## Rb3Sr2RhO6 (C2/m)
DFT (r2SCAN) results
energy above hull (E<sub>hull</sub>): 31 meV per atom
atomisation energy per atom: 4.14 eV atom⁻¹
density ρ: 5.11 g cm⁻³

## La2Pu2O7 (Fd-3m)
r²SCAN+U results
energy above hull (E<sub>hull</sub>): 23 meV per atom
density ρ: 8.40 g cm⁻³

## CeY3(BO3)4 (R32)
r²SCAN+U results
energy above hull (E<sub>hull</sub>): 48 meV per atom
density ρ: 4.22 g cm⁻³

## BaMn(SeO4)2 (R-3)
r²SCAN+U results
energy above hull (E<sub>hull</sub>): 52 meV per atom
density ρ: 4.65 g cm⁻³

## CsSbO3 (R-3)
DFT (r2SCAN) results
energy above hull (E<sub>hull</sub>): 0.0 meV per atom
atomisation energy per atom: 4.06 eV atom⁻¹
density ρ: 5.02 g cm⁻³
heat of formation with spin-orbit effects included: -1.698 eV atom⁻¹

## In<sub>2</sub>Nb<sub>6</sub>VCl<sub>18</sub> (R-3)
r²SCAN+U results
energy above hull (E<sub>hull</sub>): 9 meV per atom
density ρ: 3.97 g cm⁻³

## FePO<sub>4</sub> (P6<sub>4</sub>22)
r²SCAN+U results
energy above hull (E<sub>hull</sub>): 39 meV per atom
density ρ: 2.60 g cm⁻³
observed: FePO4 (α, trigonal, P3121): density 3.02 g/cm³

## PuBe4H12 (Im-3)
DFT (r2SCAN) results
energy above hull (E<sub>hull</sub>): 62 meV per atom
atomisation energy per atom: 2.87 eV atom⁻¹
density ρ: 3.84 g cm⁻³
heat of formation with spin-orbit effects included: -0.146 eV atom⁻¹

## LiSi2O2(AsO4) (C2/c)
DFT (r2SCAN) results
energy above hull (E<sub>hull</sub>): 54 meV per atom
atomisation energy per atom: 5.54 eV atom⁻¹
density ρ: 3.57 g cm⁻³

## CsMnNpS<sub>3</sub> (P2<sub>1</sub>/m)
r²SCAN+rVV10 results
energy above hull (E<sub>hull</sub>): 28 meV per atom
atomisation energy per atom: 4.73 eV atom⁻¹
density ρ: 4.89 g cm⁻³
heat of formation with spin-orbit effects included: -1.635 eV atom⁻¹

## K<sub>2</sub>Am<sub>2</sub>Ti<sub>3</sub>O<sub>10</sub> (Fmm2)
DFT (r2SCAN) results
energy above hull (E<sub>hull</sub>): 13 meV per atom
atomisation energy per atom: 5.98 eV atom⁻¹
density ρ: 6.54 g cm⁻³
heat of formation with spin-orbit effects included: -3.120 eV atom⁻¹

## CdInCrO<sub>4</sub> (Imma)
r²SCAN+U results
energy above hull (E<sub>hull</sub>): 30 meV per atom
density ρ: 6.44 g cm⁻³

## Tl<sub>3</sub>Sc(AsO<sub>4</sub>)<sub>2</sub> (P-3m1)
DFT (r2SCAN) results
energy above hull (E<sub>hull</sub>): 28 meV per atom
atomisation energy per atom: 4.48 eV atom⁻¹
density ρ: 6.84 g cm⁻³
heat of formation with spin-orbit effects included: -1.669 eV atom⁻¹

## Fr<sub>2</sub>RaI<sub>4</sub> (C2/m)
r²SCAN+rVV10 results
energy above hull (E<sub>hull</sub>): 55 meV per atom
density ρ: 5.26 g cm⁻³
heat of formation with spin-orbit effects included: -1.812 eV atom⁻¹

## SrCaMnSe<sub>3</sub> (Cmcm)
r²SCAN+rVV10 results
energy above hull (E<sub>hull</sub>): 58 meV per atom
atomisation energy per atom: 4.45 eV atom⁻¹
density ρ: 4.45 g cm⁻³

## KCuHg<sub>2</sub>Cl<sub>8</sub> (P-1)
r²SCAN+rVV10 results
energy above hull (E<sub>hull</sub>): 62 meV per atom
atomisation energy per atom: 2.40 eV atom⁻¹
density ρ: 3.95 g cm⁻³
heat of formation with spin-orbit effects included: -0.975 eV atom⁻¹